[r2SCAN+rVV10] AgK2As in Cmcm: isochoric molar heat capacity at 50 K = 50.0 J/(mol K), isochoric molar heat capacity at 100 K = 80.4 J/(mol K), isochoric molar heat capacity at 200 K = 94.0 J/(mol K), isochoric molar heat capacity at 298 K = 97.2 J/(mol K), isochoric molar heat capacity at 600 K = 99.2 J/(mol K), isochoric molar heat capacity at 1000 K = 99.6 J/(mol K)
[r²SCAN] Sr2CoN2 in I4/mmm: isochoric molar heat capacity at 50 K = 27.0 J/(mol K), isochoric molar heat capacity at 100 K = 64.5 J/(mol K), isochoric molar heat capacity at 200 K = 95.0 J/(mol K), isochoric molar heat capacity at 298 K = 107.0 J/(mol K), isochoric molar heat capacity at 600 K = 119.0 J/(mol K), isochoric molar heat capacity at 1000 K = 122.5 J/(mol K)